Compound  Symmetry  Theory  Result
Y6RuBr10  P-1  r2SCAN+rVV10 shifted to the HSE06 gap  theoretical offset of the absorption onset above the band gap 0.02 eV; direct absorption coefficient at 589 nm 8.4 per μm; ideal PCE at 0.5 μm absorber thickness (direct transitions only) 21.2 %
barbosalite (Fe3H2O10P2)  -  r2SCAN+U shifted to the HSE06 gap  theoretical offset of the absorption onset above the band gap 0.01 eV; optical absorption edge at 10 μm⁻¹ (direct transitions only) 1.83 eV; direct absorption coefficient at 589 nm 0.56 per μm; ideal PCE at 0.5 μm absorber thickness (direct transitions only) 13.0 %